Computed values

- hexagonal AuC3Sc4 (P63/mmc): DFT-r2SCAN E_above_hull 99 meV/atom, E_coh 5.87 eV/atom, electronic DOS g(EF) 0.31 per eV per atom, unrenormalized Sommerfeld coefficient γ0 5.84 mJ/(mol K²), ρ 5.76 g/cc, formation energy E_f calculated with spin–orbit coupling (SOC) -0.562 eV/atom
- orthorhombic Ag2CaSe4Sn (Imma): DFT-r2SCAN E_above_hull 86 meV/atom, E_coh 3.36 eV/atom, electronic DOS g(EF) 0.41 per eV per atom, unrenormalized Sommerfeld coefficient γ0 7.68 mJ/(mol K²), ρ 6.12 g/cc, formation energy E_f calculated with spin–orbit coupling (SOC) -0.711 eV/atom
- ScNb (P21/m): DFT-r2SCAN E_above_hull 105 meV/atom, E_coh 5.12 eV/atom, electronic DOS g(EF) 0.58 per eV per atom, unrenormalized Sommerfeld coefficient γ0 2.74 mJ/(mol K²), ρ 5.54 g/cc
- orthorhombic AuTa2Zn (Cmm2): DFT-r2SCAN E_above_hull 79 meV/atom, E_coh 5.29 eV/atom, electronic DOS g(EF) 0.59 per eV per atom, unrenormalized Sommerfeld coefficient γ0 5.56 mJ/(mol K²), ρ 15.45 g/cc, formation energy E_f calculated with spin–orbit coupling (SOC) -0.102 eV/atom
- rhombohedral Rh4SnZn3 (R-3m): DFT-r2SCAN E_above_hull 0.0 meV/atom, E_coh 4.20 eV/atom, electronic DOS g(EF) 0.30 per eV per atom, unrenormalized Sommerfeld coefficient γ0 5.68 mJ/(mol K²), ρ 10.69 g/cc, formation energy E_f calculated with spin–orbit coupling (SOC) -0.521 eV/atom
- C8H4MnO4 (P2/c): r2SCAN+rVV10 vibrational contribution to the entropy at 50 K 19 J/(mol K), vibrational contribution to the entropy at 100 K 56 J/(mol K), vibrational contribution to the entropy at 200 K 129 J/(mol K), vibrational contribution to the entropy at 298 K 194 J/(mol K), vibrational contribution to the entropy at 600 K 360 J/(mol K), vibrational contribution to the entropy at 1000 K 525 J/(mol K)
- rhombohedral BaC4Mg3O12 (R32): DFT-r2SCAN isochoric heat capacity CV at T = 50 K 46 J/(mol K), isochoric heat capacity CV at T = 100 K 134 J/(mol K), isochoric heat capacity CV at T = 200 K 246 J/(mol K), isochoric heat capacity CV at T = 298 K 308 J/(mol K), isochoric heat capacity CV at T = 600 K 410 J/(mol K), isochoric heat capacity CV at T = 1000 K 460 J/(mol K)
- cubic HfIrRuZr (F-43m): DFT-r2SCAN E_above_hull 80 meV/atom, E_coh 7.21 eV/atom, electronic DOS g(EF) 0.53 per eV per atom, unrenormalized Sommerfeld coefficient γ0 5.04 mJ/(mol K²), ρ 13.44 g/cc, formation energy E_f calculated with spin–orbit coupling (SOC) -0.841 eV/atom
- As2SeS2 (Pmn21): r2SCAN+rVV10, harmonic, at constant volume constant-volume heat capacity at 298 K (r2SCAN, harmonic approximation) 114.0 J/(mol K)
- rhombohedral GaGe3Te4Y8 (R-3m): r2SCAN+rVV10 E_above_hull 48 meV/atom, E_coh 5.08 eV/atom, electronic DOS g(EF) 0.40 per eV per atom, unrenormalized Sommerfeld coefficient γ0 15.2 mJ/(mol K²), ρ 5.72 g/cc, formation energy E_f calculated with spin–orbit coupling (SOC) -1.333 eV/atom
- tetragonal CuO2Rb5Te (P4/mmm): r2SCAN+rVV10 vibrational contribution to the entropy at 50 K 84.6 J/(mol K), vibrational contribution to the entropy at 100 K 186.3 J/(mol K), vibrational contribution to the entropy at 200 K 315.9 J/(mol K), vibrational contribution to the entropy at 298 K 397.8 J/(mol K), vibrational contribution to the entropy at 600 K 549.0 J/(mol K), vibrational contribution to the entropy at 1000 K 662.4 J/(mol K)
- Y3ZrN4 (Cmmm): DFT-r2SCAN E_above_hull 6 meV/atom, E_coh 6.62 eV/atom, electronic DOS g(EF) 0.15 per eV per atom, unrenormalized Sommerfeld coefficient γ0 2.80 mJ/(mol K²), ρ 6.21 g/cc